Calculated properties

PET-OMat-S (machine-learned potential) gives IrBa2O4 (I4/mmm) a lowest optical phonon at the zone centre (negative if imaginary) of 92.54 cm⁻¹.
r2SCAN predicts that Ca2PdO4 (Pbam) (at 300 K) has a lattice thermal conductivity of 16 W/(m K), an isotopically pure lattice thermal conductivity of 16 W/(m K), a lattice thermal conductivity in 100 nm grains of 9.7 W/(m K), a lattice thermal diffusivity of 6.0 mm²/s, an isochoric heat capacity of 2.61 MJ/(m³ K) and a heat capacity weighted anharmonic linewidth percent of frequency of 1.1.
r²SCAN+rVV10 gives Mo3WSe4S4 (P3m1) an elastic constant (C11) of 214 GPa, an elastic constant (C12) of 51.3 GPa, an elastic constant (C13) of 10.8 GPa, an elastic constant (C33) of 49.1 GPa, an elastic constant (C44) of 15.9 GPa and an elastic constant (C14) of 0.0 GPa.
r²SCAN+rVV10 gives PaSc2Rb3Te6 (C2/m) an energy of formation of -1.35 eV/atom.
r2SCAN predicts that ordered Sr0.5Ca0.5Au2 (Immm) has a shear modulus of 19.2 GPa, a Young's modulus of 52.3 GPa, a Poisson ratio of 0.36, a density of 10.5 g/cm³, a hydrostatic bulk modulus of 54.7 GPa and a universal anisotropy index of 1.1.
r²SCAN+rVV10 gives P2/c InTaO4(11-1) on P21/c SrNb2O6(011) a work of separation of 0.87 J/m², a shortest distance across of 2.13 Å and an interface dipole of 1.59 eV.
r2SCAN gives Ga2Mg2CaN4 (Cm) a rms displacement along one axis at 0 K (Ca) of 0.051 Å, a rms displacement along one axis at 0 K (Mg) of 0.049 Å, a rms displacement along one axis at 0 K (Ga) of 0.036 Å and a rms displacement along one axis at 0 K (N) of 0.054 Å.
SCAN gives VTaLa2O8 (I-4m2) (remark: doubtful: it includes the strain energy of another functional's geometry) an energy of formation of -3.41 eV/atom.
r²SCAN + SOC predicts that TaNiAs (Pnma) (remark: The undoped crystal's own electrons and holes change the coefficient by 10 μV/K or more up to 10²¹ per cm³ at 300 K, up to 10²¹ at 600 K and up to 10²¹ at 900 K, and the second set's often at heavier doping and lower temperature too. Those values hang on the overlap, and on giving electrons and holes the same relaxation time. r2SCAN can close a real gap. HSE06 gives these bands no gap) has a undoped Seebeck coefficient (300 K) of 32 μV/K, a undoped Seebeck coefficient (600 K) of 22 μV/K and a undoped Seebeck coefficient (900 K) of 11 μV/K.
r2SCAN predicts that Zr2CoRh (Pmn21) has an electrons per atom (filled shells, Zr 4d) of 3.0, a band centre from the Fermi level (filled shells, Zr 4d) of -2.36 eV, an electrons per atom (filled shells, Co 3d) of 7.9, a band centre from the Fermi level (filled shells, Co 3d) of -1.79 eV, an electrons per atom (filled shells, Rh 4d) of 8.3 and a band centre from the Fermi level (filled shells, Rh 4d) of -3.12 eV.
r²SCAN+rVV10 with HSE06 band edges predicts that a vacancy on the Sr sublattice in CaSrTeSe (R3m) (at the defect's most favorable μ limit) has a formation energy with Fermi level in mid gap of 0.86 eV.
r2SCAN predicts that Pd2NiCo (I4/mmm) has an energy of formation of 0.06 eV/atom.
r2SCAN predicts that Cr2Ti4C5As (P6_3/mmc) has a bulk modulus of 211 GPa.
r2SCAN predicts that SrPb3S4 (R-3m) (-1% uniaxial strain along [1-100]) (remark: without LO-TO splitting) has a top optical phonon of 252 cm-1.
r2SCAN predicts that Si(111) with a VSi2 overlayer, with F segregation has an interface energy of 0.88 J/m².
LDA gives Zr2S2SeTe (P3m1) ((0001) biaxial strain, ε_∥ = +1.5%, ε_⊥ = 0) a density of states within about 0.2 eV of the Fermi level of 0.259 states/eV per atom, an energy relative to the unstrained cell of 4.668 meV/atom and a mean in-plane stress, positive in tension of 2.075 GPa.
r2SCAN gives SrNiOS (P4/nmm) a mean Bader basin volume (Sr) of 17.3 Å³, a mean Bader basin volume (Ni) of 10.4 Å³, a mean Bader basin volume (O) of 13.1 Å³ and a mean Bader basin volume (S) of 28.0 Å³.
r²SCAN+rVV10 predicts that the (010) SnBa3P3 surface (P2_1/c) (Ba-terminated, with P beneath) has a tensile surface stress averaged over directions of 0.4 N/m.
MS-B86bl predicts that GaNiMo (P-62m) has a density of states within about 0.2 eV of the Fermi level of 1.173 states/eV per atom.
r2SCAN gives Y3Sc2 (R-3m) a largest spin moment within a sphere of 0.73 μB.
r2SCAN predicts that Ga2Ir3Hf (P4/mmm) has an interband ε2 (3 eV) of 13 and an interband ε2 (5 eV) of 11.
r2SCAN gives Ga2La3Ge3 (Cmcm) a wavelength (dip in reflectance) of 400 nm and a reflectance (dip in reflectance) of 48 %.
r²SCAN+rVV10 predicts that Cs5InP4Se12 (P4_2/m) has an energy above hull of 0.0 meV/atom, a cohesive energy of 3.26 eV/atom and a density of 4.27 g/cm³. Measurements on Cs5InP4Se12 (tetragonal) find a density of 4.196 g/cm³ (calculated from X-ray cell).
r2SCAN gives RhScSr2O6 (Fm-3m) a permittivity at 633 nm (ε1) of 1.6 and a permittivity at 633 nm (ε2) of 4.2.